| Compound | Space group | Functional | Result |
|---|---|---|---|
| cesium thallium rhodium fluoride (Cs$_{2}$TlRh$_{3}$F$_{12}$) | #166 | r²SCAN + spin-orbit coupling | spin-splitting energy ΔE (VB) 0.00 meV; valence-band spin-splitting constant 0.00 eV Å; CB spin splitting 0.00 meV; conduction-band spin-splitting coefficient α 0.00 eV Å |
| Ba6Sb3As | P21/c | r²SCAN + spin-orbit coupling | spin-splitting energy ΔE (VB) 0.00 meV; valence-band spin-splitting constant 0.00 eV Å; CB spin splitting 0.00 meV; conduction-band spin-splitting coefficient α 0.00 eV Å |
| C$_{14}$H$_{20}$ClN | #4 | r²SCAN + spin-orbit coupling | spin-splitting energy ΔE (VB) 0.00 meV; CB spin splitting 0.00 meV |
| AgF | P63/mcm | r²SCAN + spin-orbit coupling | spin-splitting energy ΔE (VB) 0.00 meV; valence-band spin-splitting constant 0.00 eV Å; CB spin splitting 0.00 meV; conduction-band spin-splitting coefficient α 0.00 eV Å |
| Cs$_{4}$HClF$_{2}$ | #10 | r²SCAN + spin-orbit coupling | spin-splitting energy ΔE (VB) 0.00 meV; valence-band spin-splitting constant 0.00 eV Å; CB spin splitting 0.00 meV; conduction-band spin-splitting coefficient α 0.00 eV Å |
| RbSrTaS4 | P21/m | r²SCAN + spin-orbit coupling | spin-splitting energy ΔE (VB) 0.00 meV; valence-band spin-splitting constant 0.00 eV Å; CB spin splitting 0.00 meV; conduction-band spin-splitting coefficient α 0.00 eV Å |
| BaGa$_{2}$Ge$_{2}$O$_{8}$ | #15 | r²SCAN + spin-orbit coupling | spin-splitting energy ΔE (VB) 0.00 meV; valence-band spin-splitting constant 0.00 eV Å; CB spin splitting 0.00 meV; conduction-band spin-splitting coefficient α 0.00 eV Å |
| ordered Rb0.5K0.5NO3 | C2/c, monoclinic | r²SCAN + spin-orbit coupling | spin-splitting energy ΔE (VB) 0.00 meV; valence-band spin-splitting constant 0.00 eV Å; CB spin splitting 0.00 meV; conduction-band spin-splitting coefficient α 0.00 eV Å |
| Ba2LaInSe4 | P2/m | r²SCAN + spin-orbit coupling | spin-splitting energy ΔE (VB) 0.00 meV; valence-band spin-splitting constant 0.00 eV Å; CB spin splitting 0.00 meV; conduction-band spin-splitting coefficient α 0.00 eV Å |
| pyrite-type ZnSe2 | Pa-3 | r²SCAN + spin-orbit coupling | spin-splitting energy ΔE (VB) 0.00 meV; valence-band spin-splitting constant 0.00 eV Å; CB spin splitting 0.00 meV; conduction-band spin-splitting coefficient α 0.00 eV Å |
| Lu$_{2}$GeO$_{5}$ | #62 | r²SCAN + spin-orbit coupling | spin-splitting energy ΔE (VB) 0.00 meV; valence-band spin-splitting constant 0.00 eV Å; CB spin splitting 0.00 meV; conduction-band spin-splitting coefficient α 0.00 eV Å |
| barium yttrium tungsten oxide (Ba$_{3}$Y$_{2}$WO$_{9}$) | #71 | r²SCAN + spin-orbit coupling | spin-splitting energy ΔE (VB) 0.00 meV; valence-band spin-splitting constant 0.00 eV Å; CB spin splitting 0.00 meV; conduction-band spin-splitting coefficient α 0.00 eV Å |
| C$_{16}$H$_{13}$N$_{3}$S | #2 | r²SCAN + spin-orbit coupling | spin-splitting energy ΔE (VB) 0.00 meV; valence-band spin-splitting constant 0.00 eV Å; CB spin splitting 0.00 meV; conduction-band spin-splitting coefficient α 0.00 eV Å |
| barium gallium arsenide (Ba$_{3}$GaAs$_{3}$) | #62 | r²SCAN + spin-orbit coupling | spin-splitting energy ΔE (VB) 0.00 meV; valence-band spin-splitting constant 0.00 eV Å; CB spin splitting 0.00 meV; conduction-band spin-splitting coefficient α 0.00 eV Å |
| Cs$_{6}$H$_{4}$S | #63 | r²SCAN + spin-orbit coupling | spin-splitting energy ΔE (VB) 0.00 meV; valence-band spin-splitting constant 0.00 eV Å; CB spin splitting 0.00 meV; conduction-band spin-splitting coefficient α 0.00 eV Å |
| arsenic monosulfide | #12 | r²SCAN + spin-orbit coupling | spin-splitting energy ΔE (VB) 0.00 meV; valence-band spin-splitting constant 0.00 eV Å; CB spin splitting 0.00 meV; conduction-band spin-splitting coefficient α 0.00 eV Å |
| LiGeCl$_{3}$ | #160 | r²SCAN + spin-orbit coupling | spin-splitting energy ΔE (VB) 42 meV; CB spin splitting 0.00 meV; conduction-band spin-splitting coefficient α 0.10 eV Å |
| RbCuO2 | Cmcm | r²SCAN + spin-orbit coupling | spin-splitting energy ΔE (VB) 0.00 meV; valence-band spin-splitting constant 0.00 eV Å; CB spin splitting 0.00 meV; conduction-band spin-splitting coefficient α 0.00 eV Å |
| Cs2TlScF6 | Fm-3m | r²SCAN + spin-orbit coupling | spin-splitting energy ΔE (VB) 0.00 meV; valence-band spin-splitting constant 0.00 eV Å; CB spin splitting 0.00 meV; conduction-band spin-splitting coefficient α 0.00 eV Å |
| NaLiHg2F6 | R-3 | r²SCAN + spin-orbit coupling | spin-splitting energy ΔE (VB) 0.00 meV; valence-band spin-splitting constant 0.00 eV Å; CB spin splitting 0.00 meV; conduction-band spin-splitting coefficient α 0.00 eV Å |
| C$_{13}$H$_{12}$Br$_{2}$N$_{4}$OPb | #2 | r²SCAN + spin-orbit coupling | spin-splitting energy ΔE (VB) 0.00 meV; valence-band spin-splitting constant 0.00 eV Å; CB spin splitting 0.00 meV; conduction-band spin-splitting coefficient α 0.00 eV Å |
| calcium lanthanum hydride (CaLa$_{2}$H$_{8}$) | #71 | r²SCAN + spin-orbit coupling | spin-splitting energy ΔE (VB) 0.00 meV; valence-band spin-splitting constant 0.00 eV Å; CB spin splitting 0.00 meV; conduction-band spin-splitting coefficient α 0.00 eV Å |
| Li$_{8}$GeO$_{6}$ | #185 | r²SCAN + spin-orbit coupling | spin-splitting energy ΔE (VB) 0.00 meV; CB spin splitting 0.00 meV |
| Hf$_{2}$N$_{2}$Se | #71 | r²SCAN + spin-orbit coupling | spin-splitting energy ΔE (VB) 0.00 meV; valence-band spin-splitting constant 0.00 eV Å; CB spin splitting 0.00 meV; conduction-band spin-splitting coefficient α 0.00 eV Å |
| Sr5Cr2N7 | P-1 | r²SCAN + spin-orbit coupling | spin-splitting energy ΔE (VB) 0.00 meV; valence-band spin-splitting constant 0.00 eV Å; CB spin splitting 0.00 meV; conduction-band spin-splitting coefficient α 0.00 eV Å |
| Pb2PtO6 | Pnnm | r²SCAN + spin-orbit coupling | spin-splitting energy ΔE (VB) 0.00 meV; valence-band spin-splitting constant 0.00 eV Å; CB spin splitting 0.00 meV; conduction-band spin-splitting coefficient α 0.00 eV Å |
| ZrSeS | #186 | r²SCAN + spin-orbit coupling | spin-splitting energy ΔE (VB) 0.00 meV; CB spin splitting 0.00 meV |
| magnesium mercury chloride (MgHg$_{3}$Cl$_{8}$) | #166 | r²SCAN + spin-orbit coupling | spin-splitting energy ΔE (VB) 0.00 meV; valence-band spin-splitting constant 0.00 eV Å; CB spin splitting 0.00 meV; conduction-band spin-splitting coefficient α 0.00 eV Å |
| titanium tin oxide (Ti$_{3}$Sn$_{2}$O$_{10}$) | #35 | r²SCAN + spin-orbit coupling | spin-splitting energy ΔE (VB) 0.00 meV; CB spin splitting 0.00 meV |
| C$_{22}$H$_{24}$N$_{2}$O$_{8}$ | #2 | r²SCAN + spin-orbit coupling | spin-splitting energy ΔE (VB) 0.00 meV; valence-band spin-splitting constant 0.00 eV Å; CB spin splitting 0.00 meV; conduction-band spin-splitting coefficient α 0.00 eV Å |
| C$_{15}$H$_{18}$BrNO$_{4}$S | #4 | r²SCAN + spin-orbit coupling | spin-splitting energy ΔE (VB) 0.00 meV; CB spin splitting 1 meV |
| Na$_{4}$(SeO$_{4}$)$_{2}$·3H$_{2}$O | #43 | r²SCAN + spin-orbit coupling | spin-splitting energy ΔE (VB) 2 meV; CB spin splitting 0.00 meV |